Simulation summary

Mg4Zr3TiO12 (P-1) by r2SCAN meta-GGA => cell volume V 220.8 Å³, number of formula units Z 1
Ru4Pd2Ni2Si5Ge3 (Cm) by PET-OMat-S (machine-learned potential) => cell volume V 454.0 Å³, number of atoms in the cell 32
ordered Sn0.125Si0.375Ge0.5 (Amm2) by DFT-LDA => conventional cell volume (16 atoms) 353.7 Å³
MgHfN2 (I41/amd) by r2SCAN+rVV10 => unit-cell volume (16 atoms) 177.3 Å³
NaLa2AuO4 (C222) by r2SCAN meta-GGA => volume of the conventional unit cell 557.1 Å³, number of formula units Z 4
CrMo2Pt6Zn3 (Cmmm) by SevenNet-l3i5 (machine-learned potential) (remark: not the ground state) => unit-cell volume 358.8 Å³, number of atoms in the cell 24
Ag2CdGeS2Se2 (C2) by r2SCAN meta-GGA => volume of the conventional unit cell (Z = 2) 393.4 Å³
V2S (P4/nmm) by DFT-LDA => unit cell volume (6 atoms) 78.91 Å³, volume per atom 13.15 Å³
Nb2Os3Sn2 (R3m) by MACE-MPA-0 (machine-learned potential) => unit cell volume (hexagonal axes, Z = 3) 373.4 Å³
Nb5Cr4Mn (P4/mmm) by r2SCAN meta-GGA => conventional cell volume 148.0 Å³, number of formula units Z 1, volume per atom 14.80 Å³
CaLa2Te3 (P-3m1) by PET-OMAD-S (machine-learned potential) => unit cell volume 193.8 Å³, number of atoms in the cell 6
Ce2CoGe6 (Amm2) by r2SCAN meta-GGA => unit cell volume 362.0 Å³, number of atoms in the cell 18